First-principles data

Q: What does r2SCAN give for CaIrZn4 in Pmma?
A: The wavelength (dip in reflectance) is 410 nm and the reflectance (dip in reflectance) is 41 %.

Q: What does r2SCAN give for YScIn<sub>2</sub> in #225?
A: The wavelength (dip in reflectance) is 520 nm and the reflectance (dip in reflectance) is 56 %.

Task: estimate the r2SCAN result for BaCa<sub>3</sub>Ni in #221.
Answer: wavelength (dip in reflectance) 530 nm and reflectance (dip in reflectance) 46 %

Task: estimate the r2SCAN result for PtHg2 in P4/mmm.
Answer: wavelength (dip in reflectance) 400 nm and reflectance (dip in reflectance) 35 %

Task: estimate the r2SCAN result for Ba<sub>2</sub>LaRhO<sub>6</sub> in #225.
Answer: wavelength (dip in reflectance) 540 nm and reflectance (dip in reflectance) 8 %

Task: estimate the r2SCAN result for Ca<sub>2</sub>Au<sub>4</sub>ZnGa<sub>3</sub> in #115.
Answer: wavelength (dip in reflectance) 700 nm and reflectance (dip in reflectance) 63 %

Task: estimate the r2SCAN result for Sr<sub>2</sub>AgAu<sub>3</sub>In<sub>4</sub> in #115.
Answer: wavelength (dip in reflectance) 740 nm and reflectance (dip in reflectance) 63 %

Q: What does r2SCAN give for ScInSn<sub>2</sub> in #123?
A: The wavelength (dip in reflectance) is 420 nm and the reflectance (dip in reflectance) is 51 %.

Q: What does r2SCAN give for ScMgZn in #194?
A: The wavelength (dip in reflectance) is 560 nm and the reflectance (dip in reflectance) is 47 %.

Q: What does r2SCAN give for La<sub>2</sub>Ir<sub>2</sub>Pt<sub>2</sub>P<sub>3</sub> in #119?
A: The wavelength (dip in reflectance) is 560 nm and the reflectance (dip in reflectance) is 38 %.

Q: What does r2SCAN give for Ba<sub>2</sub>Pt<sub>4</sub>AuAs<sub>3</sub> in #115?
A: The wavelength (dip in reflectance) is 700 nm and the reflectance (dip in reflectance) is 44 %.

Task: estimate the r2SCAN result for BaIr<sub>2</sub>Zn<sub>5</sub> in #71.
Answer: wavelength (dip in reflectance) 640 nm and reflectance (dip in reflectance) 55 %

Task: estimate the r2SCAN result for MgTiIrIn in #99.
Answer: wavelength (dip in reflectance) 580 nm and reflectance (dip in reflectance) 52 %

Q: What does r2SCAN give for Co2TbSi2 in No. 139?
A: The wavelength (dip in reflectance) is 500 nm and the reflectance (dip in reflectance) is 38 %.

Q: What does r2SCAN give for MgHfPtCu in #216?
A: The wavelength (dip in reflectance) is 560 nm and the reflectance (dip in reflectance) is 32 %.

Q: What does r2SCAN give for Y<sub>3</sub>Mn<sub>2</sub>N<sub>6</sub> in #139?
A: The wavelength (dip in reflectance) is 670 nm and the reflectance (dip in reflectance) is 28 %.

Q: What does r2SCAN give for La<sub>6</sub>CO<sub>3</sub>N<sub>2</sub> in #12?
A: The wavelength (dip in reflectance) is 530 nm and the reflectance (dip in reflectance) is 12 %.

Q: What does r2SCAN give for SrPtP<sub>2</sub> in #10?
A: The wavelength (dip in reflectance) is 520 nm and the reflectance (dip in reflectance) is 36 %.

Task: estimate the r2SCAN result for La<sub>3</sub>Y<sub>4</sub>S<sub>8</sub> in #12.
Answer: wavelength (dip in reflectance) 430 nm and reflectance (dip in reflectance) 7 %

Task: estimate the r²SCAN+rVV10 result for Ba<sub>3</sub>Bi<sub>2</sub>O in #63.
Answer: wavelength (dip in reflectance) 560 nm and reflectance (dip in reflectance) 25 %

Q: What does r2SCAN give for CaBe<sub>2</sub>Ge<sub>2</sub> in #129?
A: The wavelength (dip in reflectance) is 630 nm and the reflectance (dip in reflectance) is 39 %.

Task: estimate the r2SCAN result for NiPdSn<sub>4</sub> in #123.
Answer: wavelength (dip in reflectance) 390 nm and reflectance (dip in reflectance) 55 %

Q: What does r2SCAN give for Y<sub>4</sub>Pt<sub>5</sub>Cu in #12?
A: The wavelength (dip in reflectance) is 560 nm and the reflectance (dip in reflectance) is 46 %.

Q: What does r2SCAN give for B2 LuIr in #221?
A: The wavelength (dip in reflectance) is 430 nm and the reflectance (dip in reflectance) is 21 %.

Q: What does r²SCAN+U give for YCu3V4O12 in C2/m?
A: The wavelength (dip in reflectance) is 610 nm and the reflectance (dip in reflectance) is 20 %.

Q: What does r2SCAN give for Th<sub>2</sub>CH<sub>2</sub> in #164?
A: The wavelength (dip in reflectance) is 410 nm and the reflectance (dip in reflectance) is 25 %.

Task: estimate the r2SCAN result for Ag<sub>2</sub>Ga<sub>2</sub>Al<sub>3</sub> in #2.
Answer: wavelength (dip in reflectance) 500 nm and reflectance (dip in reflectance) 77 %

Task: estimate the r2SCAN result for Pd<sub>2</sub>TaAl in #123.
Answer: wavelength (dip in reflectance) 420 nm and reflectance (dip in reflectance) 34 %

Task: estimate the r2SCAN result for Ti<sub>2</sub>TaFe<sub>3</sub> in #123.
Answer: wavelength (dip in reflectance) 440 nm and reflectance (dip in reflectance) 53 %

Task: estimate the r2SCAN result for WMoCo in Fddd.
Answer: wavelength (dip in reflectance) 410 nm and reflectance (dip in reflectance) 55 %

Task: estimate the r2SCAN result for Ca<sub>3</sub>Au<sub>2</sub>Zn in #123.
Answer: wavelength (dip in reflectance) 490 nm and reflectance (dip in reflectance) 35 %

Task: estimate the r2SCAN result for Sc2ZnGe2 in P4/mbm.
Answer: wavelength (dip in reflectance) 740 nm and reflectance (dip in reflectance) 47 %